DFT results

Compound	Symmetry	System	Functional	Result
CdIn4P4Se	R3m, rhombohedral	Vac_Se	DD-RSH-CAM	E(2+/0) - E_VBM 0.52 eV; E_CBM - E(2+/0) 0.82 eV
SrMgSbF	P4/nmm	Al on Mg's site	HSE06	E(1+/0) - E_VBM 1.67 eV; E_CBM - E(1+/0) 0.02 eV